Simulation summary

Formula, Symmetry, Method, Remark, Result
(Si0.89Ge0.11)O2 glass, -, r2SCAN+rVV10, a learned potential made the glass, Cahill-Watson-Pohl minimum thermal conductivity at T = 300 K 0.99 W m-1 K-1; high-temperature amorphous limit of thermal conductivity (Cahill–Pohl) 1.1 W m-1 K-1; longitudinal sound velocity vl 5.53 km/s; transverse sound velocity vt 3.37 km/s
Fr2CeAgBr6, "Fm-3m, cubic", DFT-HSE06, -, calculated band gap 4.56 eV